We ran r2SCAN meta-GGA on trigonal Ba3Nb2O9Zn (space group P-3m1, trigonal) and found that its unit-cell volume (Z = 1) is 206.4 Å³.
When orthorhombic AsGa5P2Sb2 (space group Imm2, orthorhombic) is calculated with DFT (PBEsol), the volume of the conventional unit cell is 476.1 Å³ and the number of formula units Z is 2.
We ran EAM (force field) on WAu7 (space group I4/mmm) (remark: doubtful: it relaxed to a cell whose proportions differ from the given one's by over 8%) and found that its unit cell volume is 275.4 Å³ and its number of formula units Z is 2.
We ran HSE06 hybrid DFT on Mg3Zn2 (space group Immm) and found that its volume of the conventional unit cell is 197.3 Å³, its number of atoms in the cell is 10 and its volume per atom is 19.73 Å³.
We ran MACE-MPA-0+D3(BJ) (machine-learned potential) on tetragonal CaO9Pb2Ti3 (space group P4mm, tetragonal) and found that its unit cell volume is 186.0 Å³, its number of formula units Z is 1 and its volume per atom is 12.40 Å³.
We ran TM on orthorhombic Ba2NaSr (space group Pmmm, orthorhombic) and found that its conventional cell volume is 214.2 Å³ and its number of formula units Z is 1.
We ran r2SCAN meta-GGA on monoclinic As3Sc3Sr (space group P21/m, monoclinic) and found that its unit cell volume is 344.8 Å³ and its number of atoms in the cell is 14.
We ran B3LYP on rock-salt INa and found that its volume of the unit cell is 285.6 Å³, its number of formula units Z is 4 and its volume per atom is 35.70 Å³.